Calculated properties

- CoNiRh2 in #123: r2SCAN D(E_F) 0.78 per eV per atom